With MS2, we obtain for alpha-cristobalite GeO2 a volume of the unit cell of 175.9 Å³ and a number of formula units Z of 4.
With PBEsol, we obtain for In2GaAlO4 (space group P312) a volume of the unit cell of 293.4 Å³ and a number of atoms in the cell of 24.
With PBEsol, we obtain for MnCoSn (space group P63/mmc) a cell volume V of 84.03 Å³ and a number of atoms in the cell of 6.
With r2SCAN, we obtain for Rh3Ir4 (space group Fmmm) a unit-cell volume (28 atoms) of 392.0 Å³.
Calculations on SnAg2Tl2S4 (space group Ibam) with PBE yield a volume of the conventional unit cell of 957.4 Å³, a number of formula units Z of 4 and a volume per atom of 26.59 Å³.
Calculations on Cd4TeSe3 (space group P-43m) with PBEsol (remark: doubtful) yield a unit-cell volume of 237.5 Å³ and a number of formula units Z of 1.
Calculations on VCrGe2 (space group P21/m) with r2SCAN yield a unit cell volume (Z = 2) of 124.3 Å³.
Calculations on Cd2Be3S5 (space group I-4m2) with MACE-MPA-0 (machine-learned potential) yield a volume of the conventional unit cell (Z = 2) of 367.8 Å³.
With r2SCAN, we obtain for Ga3FeSc4 (space group P4/mmm) a volume of the unit cell (8 atoms) of 141.4 Å³ and a volume per atom of 17.67 Å³.
Calculations on AuRb2Br (space group Fm-3m) with r2SCAN+rVV10 yield a unit cell volume of 539.2 Å³ and a number of atoms in the cell of 16.
Calculations on Ni2TcHf3Sb3 (space group P3m1) with r2SCAN yield a unit cell volume of 176.7 Å³, a number of formula units Z of 1 and a volume per atom of 19.63 Å³.
Calculations on Tl2TeO3 (space group P3) with r2SCAN yield a conventional cell volume of 131.8 Å³ and a number of formula units Z of 1.